First-principles data

compound, theory, remark, result
junction between Sr0.5Pb0.5HfO3 and Ba0.5Ca0.5Sn0.75Ti0.25O3 on Ba0.5Ca0.5Sn0.75Ti0.25O3(001), a dielectric-dependent hybrid + spin-orbit coupling, this method failed a lab check: barrier for electrons, conduction band lineup (second layer measured from the first layer) -0.109 eV
junction between GaAsP (50% P) and AlAs on GaAs(001), HSE06 + spin-orbit coupling, -, conduction band lineup (second layer measured from the first layer) -0.198 eV; valence band lineup (first layer measured from the second layer) 0.435 eV; computed Eg(first layer) 1.73 eV; computed Eg(second layer) 1.97 eV
junction between GaN and In0.375Al0.5Ga0.125N on ZnO(0001), HSE06 + spin-orbit coupling, -, conduction band lineup (second layer measured from the first layer) -0.393 eV; computed Eg(first layer) 3.036 eV
In0.375Al0.625As0.5625Sb0.4375/AlSb on GaSb(001), HSE06 + spin-orbit coupling, -, conduction band lineup (second layer measured from the first layer) 0.436 eV; valence band lineup (first layer measured from the second layer) -0.112 eV; computed Eg(first layer) 1.13 eV; computed Eg(second layer) 1.46 eV
junction between In0.1875Ga0.8125As0.375P0.625 and GaAs on GaAs(001), HSE06 + spin-orbit coupling, -, conduction band lineup (second layer measured from the first layer) -0.165 eV; valence band lineup (first layer measured from the second layer) -0.220 eV; computed Eg(first layer) 1.689 eV; computed Eg(second layer) 1.304 eV
junction between MgSe and Zn0.375Cd0.625S0.4375Se0.5625 on InP(001), HSE06 + spin-orbit coupling, -, conduction band lineup (second layer measured from the first layer) -1.005 eV; valence band lineup (first layer measured from the second layer) -0.654 eV; computed Eg(first layer) 3.524 eV; computed Eg(second layer) 1.864 eV
junction between AlGaSb (50% Al) and Hg0.5Zn0.5Se0.3125Te0.6875 on GaSb(110), HSE06 + spin-orbit coupling, this method failed a lab check: barrier for electrons, conduction band lineup (second layer measured from the first layer) -0.843 eV
junction between AlSb and AlAsSb (62.5% Sb) on AlAs0.375Sb0.625(001), HSE06 + spin-orbit coupling, -, conduction band lineup (second layer measured from the first layer) -0.0755 eV; valence band lineup (first layer measured from the second layer) 0.327 eV; computed Eg(first layer) 1.24 eV; computed Eg(second layer) 1.49 eV
Al0.8125Ga0.1875As0.625Sb0.375/Al0.6875Ga0.3125As0.5P0.0625Sb0.4375 on InP(001), HSE06 + spin-orbit coupling, -, conduction band lineup (second layer measured from the first layer) 0.051 eV; valence band lineup (first layer measured from the second layer) -0.071 eV; computed Eg(first layer) 1.522 eV; computed Eg(second layer) 1.503 eV
junction between Ge and Zn0.6875Mg0.3125S0.625Te0.375 on Ge(110), HSE06 + spin-orbit coupling, this method failed a lab check: barrier for electrons, conduction band lineup (second layer measured from the first layer) 0.195 eV
junction between MgSTe (18.75% Te) and MgSe on InP(001), HSE06 + spin-orbit coupling, -, conduction band lineup (second layer measured from the first layer) -0.157 eV; valence band lineup (first layer measured from the second layer) 0.405 eV; computed Eg(first layer) 3.276 eV; computed Eg(second layer) 3.524 eV
junction between GeSn (12.5% Sn) and InAlP (31.25% In) on Ge(110), HSE06 + spin-orbit coupling, this method failed a lab check: barrier for electrons, conduction band lineup (second layer measured from the first layer) 0.233 eV
junction between CdTe and Zn0.25Cd0.4375Mg0.3125Te on CdTe(001), HSE06 + spin-orbit coupling, -, conduction band lineup (second layer measured from the first layer) 0.343 eV; valence band lineup (first layer measured from the second layer) 0.132 eV; computed Eg(first layer) 1.27 eV; computed Eg(second layer) 1.74 eV
junction between InGaAs (56.25% In) and Al0.125Ga0.875As0.375Sb0.625 on InP(001), HSE06 + spin-orbit coupling, -, conduction band lineup (second layer measured from the first layer) 0.693 eV; valence band lineup (first layer measured from the second layer) -0.465 eV; computed Eg(first layer) 0.601 eV; computed Eg(second layer) 0.828 eV
junction between InP and InAsP (68.75% P) on InP(001), HSE06 + spin-orbit coupling, -, conduction band lineup (second layer measured from the first layer) -0.148 eV; valence band lineup (first layer measured from the second layer) -0.216 eV; computed Eg(first layer) 1.384 eV; computed Eg(second layer) 1.020 eV
junction between Si and SiGe (43.75% Ge) on Si0.78125Ge0.21875(001), HSE06 + spin-orbit coupling, -, conduction band lineup (second layer measured from the first layer) 0.290 eV; valence band lineup (first layer measured from the second layer) -0.347 eV; computed Eg(first layer) 0.979 eV; computed Eg(second layer) 0.922 eV